Computed values

formula & symmetry & functional & remark & result \\
\hline
Ba2CPNBr2 & Cm & PET-MAD-S 1.6 (machine-learned potential) & doubtful: it relaxed to a cell whose proportions differ from the given one's by over 8% & unit cell volume 433.5 Å³; number of atoms in the cell 14; volume per atom 30.96 Å³ \\
orthorhombic GaHgZnV & Pmmm & hybrid DFT (HSE06) & - & unit cell volume (4 atoms) 62.91 Å³ \\
orthorhombic Rh$_2$YLa & Amm2 & DFT (r2SCAN) & - & unit cell volume 178.2 Å³; number of atoms in the cell 8 \\
AlB2-type VB$_2$ & P6/mmm & DFT (r2SCAN) & - & volume of the unit cell (3 atoms) 23.32 Å³ \\